DFT results

[DFT (r2SCAN)] Sr3CaSn4O12 in Pm, at 300 K: lattice contribution to the thermal conductivity = 4.5 W/m-K, lattice thermal conductivity κl in the absence of isotopic disorder = 4.5 W/m-K, phonon thermal conductivity for a grain size of 100 nm = 3.2 W/m-K, lattice thermal diffusivity αL = 1.8 mm²/s, constant-volume heat capacity = 2.56 MJ/(m³ K), specific-heat-weighted anharmonic phonon linewidth in percent of frequency = 2.6
[r²SCAN+rVV10 with HSE06 band edges] pyrochlore-type La₂Zr₂O₇(110) on a cubic PbS(110) substrate: valence band offset ΔEv (positive if lower in the substrate) = -2.43 eV
[RPBE] Fe₄O₅ in Cmcm: single-crystal elastic constant C33 = 200 GPa, single-crystal elastic constant C44 = 52.3 GPa, single-crystal elastic constant C66 = 50.9 GPa
[DFT (LDA)] ScAlCl₆, 2D slab, +3% in-plane biaxial strain: E_vac − E_CBM = 4.74 eV
[DFT (r2SCAN)] YPd₂Si₂ in I4/mmm: slope of ω(P) for the highest-energy phonon = 7.5 cm-1/GPa, mode gamma of the highest-energy phonon = 2.37, minimum mode Grüneisen parameter for frequencies at or above 50 cm-1 = 1.3, bulk modulus = 139 GPa
[DFT (r2SCAN)] InTaS₂(0001) surface in P6̄m2: work function = 3.64 eV
[DFT (r2SCAN)] Sr₂Zn₇Ga in P4̄m2: shear modulus μ = 27.3 GPa, modulus of elasticity = 70.5 GPa, transverse contraction ratio = 0.29, crystallographic density Dx = 5.83 g/cm^3, modulus of hydrostatic compression = 56.5 GPa, AU = 0.69
[DFT (r2SCAN)] BaZnAsF in P4/nmm: magnitude of e²qQ/h at the Zn site = 1.24 MHz, highest pure quadrupole resonance frequency of zinc = 0.372 MHz, Vzz(As) = -2.26 ×10²¹ V/m², quadrupole asymmetry parameter for arsenic = 0.00, magnitude of e²qQ/h at the As site = 17.0 MHz, highest pure quadrupole resonance frequency of arsenic = 8.48 MHz
[DFT (r2SCAN)] Ca8La in I4/mmm: Vzz(La) = -1.88 ×10²¹ V/m², quadrupole asymmetry parameter for lanthanum = 0.03, magnitude of e²qQ/h at the La site = 9.36 MHz, highest pure quadrupole resonance frequency of lanthanum = 2.01 MHz
[r²SCAN+rVV10] La₂MnSb₄ in P4̄m2: 5d orbital population per La atom (occupied states) = 2.2, 4f orbital population per La atom (occupied states) = 0.2, normalized first moment of the occupied La 4f projected density of states about EF = -1.51 eV, 3d orbital population per Mn atom (occupied states) = 5.4, normalized first moment of the occupied Mn 3d projected density of states about EF = -3.68 eV, 5s orbital population per Sb atom (occupied states) = 1.6
[DFT (r2SCAN)] SrCa₂Cu in P4/mmm: quadrupole asymmetry parameter for copper = 0.00
[DFT-PBEsol] TaZn2 in I4/mmm (remark: without LO-TO splitting): highest optical phonon frequency at Γ = 212 cm⁻¹